Calculated properties

Within DFT (r2SCAN), PuCrRbO6 (P21, no. 4) is found to have an energy separation to the next valence band of the same spin of 0.00 eV and a magnitude of the VBM offset between spin channels of 0.10 eV.